When n-type carriers in Bi₂AlLiRb₂ [Ibam] is calculated with r2SCAN with spin–orbit coupling (remark: The undoped crystal's own electrons and holes change the coefficient by 10 μV/K or more up to 10¹⁸ per cm³ at 600 K and up to 10¹⁹ at 900 K, and the second set's often at heavier doping and lower temperature too. Those values hang on the gap, and on giving electrons and holes the same relaxation time. r2SCAN usually makes a gap too narrow. HSE06 gives these bands a gap of 0.55 eV), the absolute Seebeck coefficient S(T = 900 K) at doping level N = 1e+18 cm⁻³ is -124 μV/K, the absolute Seebeck coefficient S(T = 900 K) at doping level N = 1e+19 cm⁻³ is -423 μV/K, the absolute Seebeck coefficient S(T = 900 K) at doping level N = 1e+20 cm⁻³ is -306 μV/K and the absolute Seebeck coefficient S(T = 900 K) at doping level N = 1e+21 cm⁻³ is -145 μV/K.